Calculations on Ga3WN5 in Cmc21, No. 36 with r²SCAN yield a net magnetisation of 0.00 μB per formula unit.

Calculations on Ta4MnS8 in P63/mmc, No. 194 with GGA-PBEsol (remark: not the ground state) yield a net magnetisation of 3.43 μB per formula unit.

With HSE06+D3, we obtain for NbW2S5Cl in R3m, No. 160 a net magnetisation of 0.00 μB per formula unit.

Calculations on HoNiGa4 in Cmcm, No. 63 with r²SCAN (remark: 4f moments left out) yield a net magnetisation of 0.00 μB per formula unit.